Computed values

[GGA-PBEsol] Pb4SnTe5 [R-3m, no. 166], -3% biaxial strain in the (0001) plane, other dimensions held (remark: without LO-TO splitting): highest-frequency Γ mode without LO–TO splitting = 141 cm-1
[r²SCAN] Cu2In2Sn [I4/mmm, no. 139]: E_f = 0.17 eV per atom
[r2SCAN+rVV10] Pb(001) on a CaWO4(001) substrate: interfacial separation = 2.97 Å
[r²SCAN] Rb3Co2Cl8 [R-3m]: θ_CW = -0.77 K